{"compound": "Zr2NiSi2", "space_group": "C2/m", "method": "r2SCAN", "E above hull [meV atom⁻¹]": 0.0, "cohesive energy of the solid [eV atom⁻¹]": 6.04, "D(EF) [per eV per atom]": 0.63, "unrenormalized Sommerfeld coefficient γ0 [mJ/(mol K²)]": 7.40, "ρ [g/cm³]": 6.17}